Simulation summary

Calculations on the (310) surface plane of Co4Fe (I4/m) with r²SCAN yield a r2SCAN E_ads(H2O, molecular) of -0.54 eV.
With r²SCAN, we obtain for the (0001) surface of hcp Gd (P63/mmc) a r2SCAN E_ads(H2O, molecular) of -0.64 eV.